Calculated properties

With r2SCAN with hybrid band edges, we obtain for the Al0.5Sn0.5O1.5N0.17/GaN insulator-semiconductor interface (remark: a learned potential made the glass) a hole barrier of 0.552 eV. With r2SCAN with hybrid band edges, we obtain for the Ga0.6Al0.4O1.5/4H-SiC insulator-semiconductor interface (remark: a learned potential made the glass) a hole barrier of 2.721 eV. With r2SCAN with hybrid band edges, we obtain for the Ge0.7Si0.3O2/1L WSe2 insulator-semiconductor interface (remark: a learned potential made the glass; this method failed its lab check) a hole barrier of 4.999 eV. Calculations on the epitaxial Ba0.75Sr0.25O/Si(001) insulator-semiconductor interface, with 0 added O atoms with r2SCAN with HSE06 band edges (remark: this method failed its lab check) yield a hole barrier of 1.95 eV and a photoemission threshold of 1.47 eV.